Computed values

According to r2SCAN meta-GGA, the (011) surface of Sr2Ag5Sn3 (Ibam) has a surface energy per unit area of 0.7 J/m2.

At the r2SCAN meta-GGA level, the spinel Rh2MgO4(100) surface shows a surface energy per unit area of 1.7 J/m2.

At the r2SCAN meta-GGA level, the SiB12C2(11-1) surface (Cm) (remark: may be polar) shows a surface energy per unit area of 2.1 J/m2.

At the r2SCAN+rVV10 level, the (011) facet of GeSe (germanium selenide) (Cc) shows a surface energy per unit area of 0.4 J/m2.

According to r2SCAN meta-GGA, the Co6Mn5Ge(01-14) surface (P-3m1) has a surface energy per unit area of 2.3 J/m2.

At the HSE12s level, the Ga4Co2RuY(10-10) surface (R-3m) (4.7 Å film) (remark: doubtful: it includes the strain energy of another functional's geometry) shows a surface energy per unit area of 0.7 J/m2.

According to WC, the Cu3Ni(100) surface (I4/mmm) (7.1 Å film) (remark: doubtful: it includes the strain energy of another functional's geometry) has a surface energy per unit area of 2.3 J/m2.

At the r2SCAN meta-GGA level, the Pt5Ge(111) surface (C2/m) (remark: perhaps lowered by a distortion) shows a surface energy per unit area of 1.4 J/m2.

According to r2SCAN+rVV10, the GaInMgS4(112) surface (P4122) has a surface energy per unit area of 0.7 J/m2.

At the r2SCAN meta-GGA level, the (310) surface of CrF2 (P42/mnm) shows a surface energy per unit area of 0.2 J/m2.

At the r2SCAN meta-GGA level, the Ga3BO6(110) surface (Pnma) shows a surface energy per unit area of 1.4 J/m2.

According to r2SCAN meta-GGA, the (010) facet of LaInO3 (lanthanum indate) (P21/m) (8.2 Å film) has a surface energy per unit area of 1.0 J/m2.